Simulation summary

Au3Sn2Pb in R32 was studied in PET-OMat-S (machine-learned potential), where its unit cell volume (hexagonal axes) equals 890.9 Å³ and its number of atoms in the cell equals 36.
Nb6PtPd in P4/mmm was studied in PBEsol, where its unit cell volume (8 atoms) equals 134.3 Å³.
Within PBEsol, ordered K5AuAs0.5P1.5 in P3m1 is found to have a unit-cell volume (16 atoms) of 512.5 Å³.
SrGaGeH in P3m1 was studied in HSE06, where its cell volume V (Z = 1) equals 76.96 Å³.